Computed values

compound & symmetry & functional & result \\
\hline
Na4US5 & I4/m & DFT-r2SCAN & volume of the conventional unit cell (Z = 2) 444.0 Å³; volume per atom 22.20 Å³ \\
LiCa3OsO6 & R-3c & revPBE & unit-cell volume (hexagonal axes) 842.2 Å³; number of formula units Z 6 \\
Ba$_2$IrRh$_3$Ga$_{10}$ & Cm & MACE-MPA-0 (machine-learned potential) & cell volume V 651.3 Å³; number of formula units Z 2 \\
NaCrSe$_2$ & R$\bar{3}$m & DFT-PBE & volume of the unit cell (hexagonal axes) 253.1 Å³; number of atoms in the cell 12; volume per atom 21.09 Å³ \\